Calculated properties

## orthorhombic BaLaMnO4 (space group Pnma)
r²SCAN+U results
elastic shear modulus: 63.6 GPa
Young's modulus (Y): 163 GPa
Poisson's ratio ν: 0.28
crystallographic density Dx: 6.38 g/cm^3
bulk modulus B: 126 GPa
Ranganathan–Ostoja-Starzewski anisotropy index: 0.09

## orthorhombic CaBiGaB2O7 (space group Cmm2)
r²SCAN results
elastic shear modulus: 75.9 GPa
Young's modulus (Y): 195 GPa
Poisson's ratio ν: 0.29
crystallographic density Dx: 5.70 g/cm^3
bulk modulus B: 152 GPa
Ranganathan–Ostoja-Starzewski anisotropy index: 0.08

## trigonal MgZn2As2 (space group P-3m1)
r²SCAN results
elastic shear modulus: 36.0 GPa
Young's modulus (Y): 92.1 GPa
Poisson's ratio ν: 0.28
crystallographic density Dx: 5.33 g/cm^3
bulk modulus B: 69.7 GPa
Ranganathan–Ostoja-Starzewski anisotropy index: 0.79

## rhombohedral CaNi2Si (space group R-3m)
r²SCAN results
elastic shear modulus: 41.4 GPa
Young's modulus (Y): 108 GPa
Poisson's ratio ν: 0.30
crystallographic density Dx: 4.58 g/cm^3
bulk modulus B: 85.4 GPa
Ranganathan–Ostoja-Starzewski anisotropy index: 2.6

## cubic YScAl4 (space group F-43m)
r²SCAN results
elastic shear modulus: 69.8 GPa
Young's modulus (Y): 166 GPa
Poisson's ratio ν: 0.19
crystallographic density Dx: 3.50 g/cm^3
bulk modulus B: 89.7 GPa
Ranganathan–Ostoja-Starzewski anisotropy index: 0.03

## monoclinic ScCu2Zn2Ga2 (space group C2/m)
r²SCAN results
elastic shear modulus: 30.8 GPa
Young's modulus (Y): 83.6 GPa
Poisson's ratio ν: 0.35
crystallographic density Dx: 6.95 g/cm^3
bulk modulus B: 94.3 GPa
Ranganathan–Ostoja-Starzewski anisotropy index: 5.4

## monoclinic K3SnSe3 (space group P21/c)
r²SCAN+rVV10 results
elastic shear modulus: 11.4 GPa
Young's modulus (Y): 28.9 GPa
Poisson's ratio ν: 0.26
crystallographic density Dx: 3.42 g/cm^3
bulk modulus B: 20.2 GPa
Ranganathan–Ostoja-Starzewski anisotropy index: 0.17
observed: K3SnSe3 (monoclinic): density = 3.395 g/cm³ (203 K, X-ray density)

## tetragonal TaCo4Ga3 (space group I4/mmm)
r²SCAN results
elastic shear modulus: 98 GPa
Young's modulus (Y): 251 GPa